Calculated properties

| Formula | Space group | Method | Remark | Result |
|---|---|---|---|---|
| Li₄H₈O₄Br₃Cl | Pm | SevenNet-0 (machine-learned potential) | - | cell volume 254.7 Å³; number of formula units Z 1; volume per atom 12.73 Å³ |
| CuBe₂ | I4/mmm | DFT (r2SCAN) | - | cell volume 54.00 Å³; number of atoms in the cell 6; volume per atom 9.000 Å³ |
| CoNi₂Pd₃ | Pmmn | DFT (r2SCAN) | - | cell volume 158.0 Å³; number of formula units Z 2 |
| AgAlNF | P3m1 | PBE+D3(BJ) | - | cell volume 62.30 Å³; number of formula units Z 1 |
| Pd₂CuIn | P4/mmm | DFT (PBEsol) | - | cell volume (4 atoms) 59.85 Å³ |
| Cd₄Hg₄TeS₇ | P1 | hybrid DFT (HSE06) | - | cell volume (16 atoms) 430.1 Å³ |
| KGdGeSe4 | P21 | r²SCAN+rVV10 | - | cell volume 395.9 Å³; number of atoms in the cell 14; volume per atom 28.28 Å³ |
| KV₂F₆ | Ima2 | r²SCAN+rVV10 | - | cell volume (Z = 4) 558.0 Å³ |
| Ge₄SPoTe₂ | Fmm2 | PET-MAD-S 1.6 (machine-learned potential) | - | cell volume 872.5 Å³; number of atoms in the cell 32; volume per atom 27.27 Å³ |
| ZnAl₂ | P3̄m1 | DFT (r2SCAN) | doubtful: the k-mesh, or the interpolation on it, may be too coarse | cell volume 46.63 Å³; number of formula units Z 1; volume per atom 15.54 Å³ |
| AlInN2 | C2/m | AM05 | - | cell volume 170.6 Å³; number of formula units Z 4 |
| Cs₂SrAs₂O₆ | R3̄m | DFT (r2SCAN) | - | cell volume (hexagonal axes) 650.1 Å³; number of atoms in the cell 33 |
| InGaPSb | Pmm2 | PET-MAD-S 1.6 (machine-learned potential) | - | cell volume (4 atoms) 108.5 Å³; volume per atom 27.12 Å³ |
| CdBiSb | C2/m | r²SCAN+rVV10 | - | cell volume 360.4 Å³; number of atoms in the cell 12 |
| SrPb₂MgNb₂O₉ | P3̄m1 | DFT (PBE) | - | cell volume 201.2 Å³; number of formula units Z 1 |
| Ag₃Pt₄Zn | I4/mmm | optPBE-vdW | - | cell volume 261.2 Å³; number of atoms in the cell 16 |
| Rb₂AgPbF₆ | I4/m | DFT (r2SCAN) | - | cell volume (20 atoms) 372.0 Å³ |
| Mg2CrN3 | C2/c | SOGGA | - | cell volume (24 atoms) 261.0 Å³ |
| Ti2NbGe2Si4 | C222 | DFT (PBEsol) | - | cell volume 261.7 Å³; number of atoms in the cell 18 |
| Ga₁₆PN₁₅ | Im3̄m | r²SCANh | - | cell volume (64 atoms) 623.4 Å³ |
| AlLuTa2O8 | P2 | MACE-MPA-0 (machine-learned potential) | - | cell volume (12 atoms) 138.6 Å³ |
| Pb₄S₃Se | I4/mmm | SevenNet-0 (machine-learned potential) | - | cell volume 891.1 Å³; number of formula units Z 4 |
| MnCoNi₂ | I4/mmm | MEAM (force field) | - | cell volume 90.15 Å³; number of atoms in the cell 8; volume per atom 11.27 Å³ |
| CuC₆N₂H₄SCl | Ima2 | r²SCAN+rVV10 | - | cell volume 697.8 Å³; number of atoms in the cell 60 |